HSE gives weberite-type Gd3NbO7(110) [C2221, No. 20] (top layer O, then O, O and O, from the bulk band edges) a surface ionization energy of 7.50 eV.

HSE predicts that tetragonal AsFMnSr(114) [P4/nmm, No. 129] (top layer As, then Sr, from the bulk band edges) has a surface ionization energy of 3.99 eV.

HSE predicts that orthorhombic Ba3I2Si(010) [Fddd, No. 70] (top layer Ba, then BaSiI2, from the bulk band edges) has a surface ionization energy of 2.69 eV.

r²SCAN predicts that cubic AsRuV(111) [F-43m, No. 216] (top layer V, then Ru, from the bulk band edges) has a surface ionization energy of 4.02 eV.

HSE predicts that tetragonal KO4Re(001) [I41/a, No. 88] (top layer 2 O, then KRe, from the bulk band edges) has a surface ionization energy of 8.82 eV.

HSE predicts that orthorhombic H10Mg3Rb4(110) [Cmce, No. 64] (top layer Rb, then MgH2, from the bulk band edges) has a surface ionization energy of 4.96 eV.

r²SCAN gives monoclinic Li2S3Te(001) [P21/c, No. 14] (11.5 Å film) a surface ionization energy of 5.67 eV.